Ca2TaMoO6 (P21/c, no. 14) / DFT (r2SCAN) / unit cell volume (Z = 2): 243.2 Å³
SrAg2PbGe (C2, no. 5) / PET-MAD-S 1.6 (machine-learned potential) / unit cell volume: 246.6 Å³ / number of atoms in the cell: 10